Calculated properties

1. Si2.611Te0.389N4 [P63/m], random alloy: DFT (r2SCAN) (remark: The cell didn't keep the structure that is given, since its atoms moved up to 1.3 Å from their sites, so its values are those of a distorted form) average Si–N bond length 1.75 angstrom, average Te–N bond length 2.13 angstrom